Task: estimate the r²SCAN result for cubic LiY₂Os (No. 225).
Answer: Y 4d partial density of states at the Fermi level per eV per Y atom 0.75 and Os 5d partial density of states at the Fermi level per eV per Os atom 0.39

Task: estimate the r2SCAN+U result for FeB4O7 (Cmcm).
Answer: maximum magnetic moment on an individual atom 3.45 μB, magnetic polarization J 0.00 T and energetic preference for ferromagnetism over the lowest-lying alternative ordering -3 meV per magnetic atom

Q: What does HSE give for ilmenite-type ZnSiO3 (R-3)?
A: The calculated lowest direct band-gap energy E_dir is 6.139 eV and the reciprocal of the direction-averaged inverse hole effective mass is 1.896 m_0.

Q: What does r²SCAN give for orthorhombic CaTa₂O₆ (at 300 kelvin)?
A: The κ-weighted median phonon group velocity for transport along the most conductive direction is 3.2 km/s and the median τ of heat-carrying phonons along the κ_max direction is 5.9 ps.

Q: What does HSE give for Si_B in α-NdB₃O₆ (8f site at (0.23, 0.43, 0.08)) (remark: 4f levels left out)?
A: The trap level Et − Ev (+1/−1) is 4.72 eV and the trap depth Ec − Et (+1/−1) is 2.66 eV.

Task: estimate the PBEsol+D3(BJ) result for AuZn2Ag (P4/mmm).
Answer: formation energy from the elements -0.2 eV per atom

Task: estimate the r²SCAN result for Ba4Eu4Zn3PtO15 (P63mc).
Answer: magnetization M 0.9 μ_B/atom

Task: estimate the r2SCAN+rVV10 result for the 2H-AgAlO₂ (101̄0)/rhombohedral Sr₂NI (101̄4) interface.
Answer: ideal work of separation (W_sep) 0.786 J/m2, shortest distance across the interface 2.20 Å and dipole-induced potential shift at the interface 0.366 eV

Task: estimate the r²SCAN result for monoclinic Ti₂PdIn (No. 11).
Answer: unscreened plasma frequency 3.22 eV, vF,rms 3.57 ×10⁵ m/s, resistivity–mean free path product (ρλ) 18.1 ×10⁻¹⁶ Ω m², lowest free-carrier plasma energy 2.06 eV, ωp,max 4.40 eV and ρ × λ (best axis) 10.3 ×10⁻¹⁶ Ω m²

Task: estimate the r²SCAN result for LaMg on amorphous Al2O3 (remark: a learned potential made the glass; this method failed a lab check: effective work function on HfO₂).
Answer: effective workfunction Φ_eff 3.34 eV

Task: estimate the r2SCAN+rVV10 with HSE06 band edges result for a hexagonal Zn (101̄0)/trigonal SiO₂ (101̄0) Schottky contact (remark: this method failed a lab check: a barrier's change between two metals on one substrate).
Answer: electron Schottky barrier 3.82 eV and hole Schottky barrier 4.04 eV

Q: What does r2SCAN+rVV10 give for amorphous B60N27H8Si5 at 2.475 g/cm³ (remark: a learned potential made the glass; this method failed its lab check; its conductivities tend to be low)?
A: The thermal conductivity (Allen-Feldman, 600 K) is 1.94 W/mK.

Task: estimate the r²SCAN result for the cubic NaSrMnH₆(111) surface (No. 216) (remark: may be polar).
Answer: surface energy σ 0.4 J/m2

Task: estimate the r2SCAN+rVV10 with HSE06 band edges result for a bcc Na (110)/cubic Dy₂O₃ (110) Schottky contact (remark: this method failed a lab check: a barrier's change between two metals on one substrate; 4f levels left out).
Answer: electron Schottky barrier 1.16 eV and hole Schottky barrier 4.33 eV

Task: estimate the r²SCAN result for tetragonal Nb₇Ru (No. 139).
Answer: electron-phonon coupling strength 0.50, relative contribution of the three lowest phonon branches to λ 22 %, SC transition temperature (Tc) 1.3 K, anisotropic superconducting transition temperature 1.4 K, Tc^McMillan 1.5 K and Tc (Allen-Dynes) 1.6 K

Q: What does r²SCAN give for orthorhombic Ca₂CuO₃ (No. 71) (at 600 kelvin)?
A: The median mean free path Λ of thermal energy carriers is 8.1 nm, the median group velocity vg of the heat carriers is 3.8 km/s and the median lifetime of heat-carrying phonons is 2.0 ps.

Task: estimate the r2SCAN with HSE06 band edges result for Oᵢ in LiNbO3-type ZnGeO₃.
Answer: zero-phonon line for electron capture in charge state +1 2.62 eV, E_rel (e⁻ capture at q = +1) 1.57 eV, average phonon energy for electron capture in charge state +1 55 meV, lower limit on the Huang–Rhys factor for electron capture by a center of charge +1 28.3, classical NMP barrier (e⁻ capture, initial charge state +1) 0.18 eV and peak photon energy emitted if electron capture by the +1 charge state is radiative 1.05 eV

Task: estimate the r²SCAN result for trigonal PdSb₂O₆ (No. 162).
Answer: conduction-band density-of-states effective mass 7.3 m_0, conduction band effective density of states Nc at 300 K 5e+20 cm⁻³, E(next same-spin CB) − E(lowest CB) 0.15 eV, hole mass 8.5 m_0, density of states effective mass of holes 22 m_0 and hole effective density of states (Nv) at 300 K 2.5e+21 cm⁻³

Task: estimate the r2SCAN+rVV10 result for In2Te3 (C2/m).
Answer: bulk modulus K 30 GPa

Q: What does r2SCAN with HSE06 band edges give for Si_Ga in tetragonal CuHg₂GaS₄ (No. 82) (optimal growth conditions for forming the defect)?
A: The defect formation energy at mid-gap is -0.13 eV.

Q: What does r2SCAN+rVV10 give for Ti(0001) on SnO(001) (litharge structure) (remark: this method failed its lab check)?
A: The separation work is 1.75 J/m2, the work of adhesion (lesser of the work of separation and twice the metal surface energy) is 1.75 J/m2 and the contact angle θ is 106 degrees.

Task: estimate the HSE result for I-42d CuGaS2(103) on I-42d CuInS2(103) (remark: not checked against measurements).
Answer: valence band offset (CuGaS₂ relative to CuInS₂) -0.07 eV and conduction band offset (CuGaS₂ relative to CuInS₂) 0.92 eV

Task: estimate the N12 result for tetragonal Mg₂NbPd₃ (No. 123).
Answer: bulk modulus K 125 GPa

Task: estimate the r²SCAN result for cubic SrNi₄Sb₁₂ (No. 204).
Answer: Sr 4d partial density of states at the Fermi level per eV per Sr atom 0.30, Ni 3d partial density of states at the Fermi level per eV per Ni atom 0.84, Sb 5s partial density of states at the Fermi level per eV per Sb atom 0.12 and Sb 5p partial density of states at the Fermi level per eV per Sb atom 0.46

Task: estimate the GGA-PBEsol result for tetragonal Bi₃O₄Br (No. 123).
Answer: formation energy from the elements -1.3 eV per atom

Q: What does HSE give for tetragonal Cs₄TlI₄Cl (No. 79) (+1.6% strain along [100], no Poisson relaxation)?
A: The wavenumber of the lowest-lying optical phonon at the Brillouin zone centre (negative if imaginary) is 25.88 cm-1.

Task: estimate the r²SCAN result for rhombohedral Pd₂AuSi₄ (No. 166).
Answer: ρλ figure of merit along the worst transport axis 17.2 ×10⁻¹⁶ Ω m²

Task: estimate the r²SCAN result for tetragonal Mg₂TiPt₃ (No. 123).
Answer: magnetization M 0.1 μ_B/atom

Task: estimate the Boltzmann equation in PET-OMat, on a structure that the potential relaxed and DFT didn't result for orthorhombic K₃Ni₂O₄ (No. 63) (temperature: 300) (remark: without scattering by spins).
Answer: phononic thermal conductivity κph parallel to the crystallographic b axis at 300 K from the BTE with a machine learning potential (MLP) 1.53 W/mK and phonon thermal conductivity along the c axis at 300 K from the BTE with an ML potential 4.41 W/mK

Task: estimate the r²SCAN result for K3Na4Si3(BF4)F18 (Imm2).
Answer: frequency of the most intense Raman mode 659 cm-1, % of total integrated Raman intensity in the dominant peak 28, Raman scattering efficiency of the most intense mode 5.3 ×10⁻⁹ per cm per sr, total Raman scattering efficiency S 19 ×10⁻⁹ per cm per sr and average high-frequency dielectric constant ε∞ 1.82

Task: estimate the SCAN result for Zr4Ta2Si4C (C2/m) (remark: doubtful: it includes the strain energy of another functional's geometry).
Answer: formation energy from the elements -0.5 eV per atom

Q: What does r2SCAN+rVV10 give for amorphous Si68Al21Y11 oxide (remark: a learned potential made the glass)?
A: The harmonic specific heat at 100 K is 0.251 J/g·K, the harmonic specific heat at 150 K is 0.392 J/g·K, the harmonic specific heat at 200 K is 0.510 J/g·K, the harmonic specific heat at 250 K is 0.607 J/g·K, the harmonic specific heat at 300 K is 0.688 J/g·K and the harmonic specific heat at 400 K is 0.808 J/g·K.